Calculated properties

compound  space group  method  volume of the unit cell [Å³]  number of formula units Z
orthorhombic MgMo2O4  Ima2  r2SCAN+U  337.4  4